First-principles data

| Compound | Space group | Case | Method | Mean lattice thermal conductivity in grains of 20 nm at 300 K by the Boltzmann equation in a learned potential [W/(m K)] |
|---|---|---|---|---|
| ZnAlAsSe | R3m | temperature: 300, grain: 20 | Boltzmann equation in PET-MAD, on a structure that the potential relaxed and DFT didn't | 3.92 |